According to GGA-PBE, SnHfZn2O6 in R3, rhombohedral has a theoretical band gap of 2.5 eV. At the MACE-MPA-0 (machine-learned potential) level, Ti2Ge2TeO in P4mm, tetragonal shows a lowest optical phonon at the zone centre (negative if imaginary) of -291.7 cm⁻¹. According to PBEsol+DMFT at 600 K, paramagnetic, MnMg4O5 in I4/m, tetragonal (double counting: following, kelvin: 600) has a gap of the paramagnet by DMFT of 4.0 eV, a paramagnet's largest lasting local moment along one axis by DMFT of 4.8 μB and a largest instantaneous local moment along one axis by DMFT of 4.85 μB. According to r2SCAN+U, FeNaF4 in P2_1/c, monoclinic has a largest altermagnetic splitting of 0.14 eV, a mean altermagnetic splitting of 0.017 eV and a lead of the best altermagnetic order over the best other of -0.1 meV per magnetic atom. According to GGA-PBEsol, CsCl-type PdCa in Pm-3m (remark: doubtful) has a mean Fermi velocity of 4.528 10⁵ m/s. At the PET-MAD-S 1.6 (machine-learned potential) level, RuZr2N in P6_3/mmc, hexagonal shows a volume of 15 Å³ per atom. At the GGA-PBE level, AlTi2C MAX phase shows a volume of 14 Å³ per atom. According to r²SCAN, Sn6Cu8Li15 in P-3, trigonal has a formation energy of -0.3 eV per atom. At the r²SCAN level, Cd2La in P6/mmm, hexagonal shows a density of 7.51 g/cm³, an energy above competing phases of -39 meV/atom and a states at Fermi level of 0.76 per eV per atom. According to r2SCAN+rVV10, BaPtSb2 in Cmcm has a width of the hyperbolic range of photon energy of 0.09 eV, a chroma C* of 2, a lightness L* of 73, a redness a* of 0.00, a yellowness b* of 2 and a least plasma energy over polarisations of 2.29 eV. At the r2SCAN+rVV10 level, GaZnSiAs3 in Cm, monoclinic shows a hole mass in the heaviest direction of 14.16 mₑ, a holes' distance to the next band at their edge of 0.36 eV, an electrons' least distance to the next band, among the states near their edge of 0.90 eV, a holes' least distance to the next band, among the states near their edge of 0.29 eV, a distance from the electrons' edge to the other spin's of 0.00 eV and a distance from the holes' edge to the other spin's of 0.00 eV. At the r²SCAN level, SnCoSb in Pmn2_1, orthorhombic shows a largest atomic moment of 0.72 μB, a magnetisation of 0.00 T, a size of the spin polarisation at Fermi level of 0.0 % and a lead of parallel spins over the best other order of -4 meV per magnetic atom. According to GGA-PBEsol, a sheet of GeBi2Te4 (-1% uniaxial strain along a shortest lattice vector) has a theoretical band gap of 0.9 eV. According to r²SCAN, BeP2O6 in I-42d, tetragonal has a density of 2.53 g/cm³, an energy above competing phases of -98 meV/atom and a cohesive energy of 5.57 eV/atom. According to r2SCAN+rVV10, Hg2Hf3B4 in P-3m1, trigonal has a density of 13.37 g/cm³, an energy above competing phases of -2 meV/atom, a cohesive energy of 5.96 eV/atom and a states at Fermi level of 0.17 per eV per atom. At the GW (G0W0@PBE) level, InP (+1% uniaxial strain along [111]) shows a theoretical band gap of 1.1 eV. In experiments on unstrained InP (zincblende, F-43m), the band gap is 1.34 eV (300 K, direct).